Computed values

Pd4MnSb (C2/m) was studied in r²SCAN + spin-orbit coupling, where its magnetocrystalline anisotropy energy equals 0.029 meV per magnetic atom.
Cr5Ir (P4/mmm) was studied in r²SCAN + spin-orbit coupling, where its magnetocrystalline anisotropy energy equals -0.40 meV per magnetic atom and its spin magnetisation equals 0.44 T.